Computed values

| formula | space group | theory | result |
|---|---|---|---|
| orthorhombic Hf3Ru4Al intermetallic | Pmmm | DFT-HSE06 | conventional cell volume 127.4 Å³; number of formula units Z 1 |
| WFe4SiB2 | I4/mcm | DFT-r2SCAN | conventional cell volume (Z = 4) 343.4 Å³ |
| tetragonal B2GaAl2N5 | I-4m2 | DFT-PBEsol | conventional cell volume 172.9 Å³; number of atoms in the cell 20 |
| In3GaAs4 | R3m | PET-MAD-S 1.6 (machine-learned potential) | conventional cell volume (hexagonal axes) 649.1 Å³; number of formula units Z 3 |
| rhombohedral beryllium cadmium zinc selenide (BeCd2Zn5Se8) | R3m | MACE-MPA-0 (machine-learned potential) | conventional cell volume (hexagonal axes, 48 atoms) 1171 Å³ |
| tetragonal zirconium titanium carbide (ZrTi4C5) | I4/m | PET-OMAD-S (machine-learned potential) | conventional cell volume 210.3 Å³; number of formula units Z 2 |
| trigonal TiCu intermetallic | P3m1 | DFT-PBEsol | conventional cell volume (6 atoms) 83.40 Å³ |
| TiAl | Cmmm | revTPSS | conventional cell volume (4 atoms) 63.50 Å³; volume per atom 15.88 Å³ |